[r2SCAN+rVV10] strontium telluride SrTe₃ [P4/mmm, no. 123]: permittivity at 633 nm (ε1) = -9.2, permittivity at 633 nm (ε2) = 1.3
[r²SCAN] Mg₃Zr₂ intermetallic [R3̄m, no. 166]: permittivity at 633 nm (ε1) = -20, permittivity at 633 nm (ε2) = 22